Simulation summary

[PBE] MgCo6Ga6 (#191): unit cell volume (13 atoms) = 174.6 Å³
[r²SCAN] Ba2CuO2Cl (R-3m): unit cell volume (hexagonal axes) = 450.7 Å³, number of formula units Z = 3
[HSE12s] SrAgAl3Ga3 (#99): unit cell volume = 165.3 Å³, number of atoms in the cell = 8, volume per atom = 20.66 Å³
[r2SCAN+rVV10] Sc2MnNiAu8 (#139): unit cell volume (Z = 2) = 408.7 Å³, volume per atom = 17.03 Å³
[r2SCAN+U] Cu2FeO4 (#6): unit cell volume (Z = 4) = 286.4 Å³
[r²SCAN] Pu2N2F (C2/m): unit cell volume (Z = 2) = 154.2 Å³, volume per atom = 15.42 Å³
[r²SCAN] ZrRuGa2 (#11): unit cell volume = 131.8 Å³, number of atoms in the cell = 8, volume per atom = 16.48 Å³
[r2SCAN+rVV10] α-GeTe (R3m): unit cell volume (hexagonal axes, 6 atoms) = 163.5 Å³
[PBEsol] KBaBi (#216): unit cell volume = 564.0 Å³, number of formula units Z = 4
[PET-OMat-S (machine-learned potential)] GeSiN2O (P21): unit cell volume = 131.7 Å³, number of atoms in the cell = 10
[r²SCAN] Ba3HfZrSnO9 (#156): unit cell volume (Z = 1) = 217.5 Å³
[r2SCAN+rVV10] Pd5Te3 (#5): unit cell volume (32 atoms) = 655.0 Å³, volume per atom = 20.47 Å³
[PBE] V3Mn20C6 (Fm-3m): unit cell volume = 1130 Å³, number of atoms in the cell = 116
[r2SCAN+rVV10] CaCdBi2 (#129): unit cell volume (Z = 2) = 230.2 Å³
[SevenNet-0 (machine-learned potential)] neodymium cuprate (#139): unit cell volume = 194.9 Å³, number of formula units Z = 2
[PBEsol] Cs2IBr (#123): unit cell volume = 168.3 Å³, number of atoms in the cell = 4
[r2SCAN+rVV10] CrNbRuSe6 (#7): unit cell volume = 1481 Å³, number of formula units Z = 8
[MACE-MPA-0+D3(BJ) (machine-learned potential)] Y2CdSe4 (#187): unit cell volume (7 atoms) = 226.3 Å³
[PBEsol] CoNiAl5 (#8): unit cell volume = 190.6 Å³, number of atoms in the cell = 14
[CHGNet 0.3.0 (machine-learned potential)] K2Hg3Ge2S8 (#5): unit cell volume = 839.6 Å³, number of atoms in the cell = 30
[r²SCAN] V2PtC (#194): unit cell volume = 93.68 Å³, number of atoms in the cell = 8
[PBEsol] PmPo (#225): unit cell volume (8 atoms) = 259.2 Å³, volume per atom = 32.40 Å³
[PBEsol] BaCa2Sn4 (#71): unit cell volume = 442.2 Å³, number of atoms in the cell = 14, volume per atom = 31.58 Å³
[r²SCAN] ScRhH3 (#221): unit cell volume = 43.60 Å³, number of formula units Z = 1, volume per atom = 8.720 Å³
[r²SCAN] Bi3SbAs2 (#8): unit cell volume (Z = 2) = 369.4 Å³
[r²SCAN] Ti6NbCN6 (#160): unit cell volume (hexagonal axes, 84 atoms) = 819.0 Å³
[PBE] BiCdS2Cl (#62): unit cell volume = 497.8 Å³, number of atoms in the cell = 20
[r²SCAN] K3Os4O12 (P4/mmm): unit cell volume (Z = 1) = 228.8 Å³
[PBEsol] SrMgAg2Si2 (P-3m1): unit cell volume = 120.9 Å³, number of atoms in the cell = 6
[SevenNet-l3i5 (machine-learned potential)] Zr6FeCd5 (#71): unit cell volume (Z = 2) = 510.8 Å³
[revPBE] hexagonal lutetium manganite (#185): unit cell volume = 372.0 Å³, number of atoms in the cell = 30, volume per atom = 12.40 Å³
[PBE+U] Ba3MnGe5O14 (#150): unit cell volume = 350.5 Å³, number of formula units Z = 1